According to SCAN+rVV10, Hg₂Zn₅Te₇ (I4̄m2, No. 119) (remark: doubtful: it includes the strain energy of another functional's geometry) has a formation energy of -0.35 eV per atom.
According to r2SCAN, HoCo₂Si₂ (I4/mmm, No. 139) has a plasma energy of 4.1 eV, a root mean square Fermi speed of 0.47 ×10⁶ m/s, a states of both spins at Fermi level of 0.41 per eV per atom, an electron phonon coupling lambda of 0.18, a transport electron phonon coupling of 0.20 and a phonon energy below which half of the transport coupling lies of 23 meV.
According to HSE06 + spin-orbit coupling, electrons in β-Ba₃Y(BO₃)₃ has a Seebeck coefficient at 600 K (doping 1e+18 per cm³) of -668 μV/K, a Seebeck coefficient at 600 K (doping 1e+19 per cm³) of -471 μV/K, a Seebeck coefficient at 600 K (doping 1e+20 per cm³) of -284 μV/K and a Seebeck coefficient at 600 K (doping 1e+21 per cm³) of -119 μV/K.
According to PET-OMAD-S (machine-learned potential), LaAuOS (P4/nmm, No. 129) has a volume of 18.1 Å³ per atom.
At the r2SCAN level, WMn2B4 (Immm) shows a mean Bader basin volume (W) of 11.4 Å³, a mean Bader basin volume (Mn) of 9.0 Å³ and a mean Bader basin volume (B) of 7.6 Å³.
According to r2SCAN, Sc₃B (R3̄m, No. 166) has a volume of 19.1 Å³ per atom.
At the r2SCAN level, LuCoC₂ (Amm2, No. 38) shows a permittivity at 633 nm (ε1) of 7.7 and a permittivity at 633 nm (ε2) of 15.
At the r2SCAN level, the (10-10) surface of KTlBiF6 (P31c) shows a surface energy of 0.35 J/m².